With HSE, we obtain for the (001) surface of K2IrO4 (C2/m) (11.6 Å thick film) (remark: doubtful: it includes the strain energy of another functional's geometry) a surface energy σ of 0.35 J/m2. Calculations on the (331) surface of In2Ge2O7 (indium digermanate) (Fd-3m) with r²SCAN (remark: may be polar) yield a surface energy σ of 1.61 J/m2. With SevenNet-0 (machine-learned potential), we obtain for the (10-10) surface of Sc3NiAu2 (P-3m1) (12.1 Å thick film) a surface energy σ of 0.92 J/m2. With r²SCAN, we obtain for the (001) surface of K4P2S6·4H2O (P21/c) (top layer 2 H, then SO and S) a surface energy σ of 0.27 J/m2. With r²SCAN, we obtain for the (103) surface of MgIr3Ga2 (P4/mmm) (top layer MgIr3Ga2, then MgIr3Ga2) a surface energy σ of 1.90 J/m2. Calculations on the (0001) surface of BaBi2O6 (P-31m) with r2SCAN+rVV10 yield a surface energy σ of 0.80 J/m2. Calculations on the (100) surface of Gd2CoGe2 (C2/m) (top layer half a plane of Gd2Ge2, then Ge) with r²SCAN yield a surface energy σ of 1.31 J/m2. Calculations on the (110) surface of BaMg10Al2 (Fmmm) with r²SCAN yield a surface energy σ of 0.76 J/m2. With r²SCAN, we obtain for the (10-11) surface of RbYO2 (R-3m) (top layer half a plane of Rb, then O) a surface energy σ of 0.80 J/m2. Calculations on the (311) surface of Ba2ScSbO6 (Fm-3m) with r²SCAN yield a surface energy σ of 1.40 J/m2. With r²SCAN, we obtain for the (102) surface of La3AlGe (Pmc21) a surface energy σ of 0.90 J/m2. Calculations on the (010) surface of Ag2CrGaF8 (Cmmm) (3.8 Å thick film) with GGA-PBEsol yield a surface energy σ of 0.09 J/m2.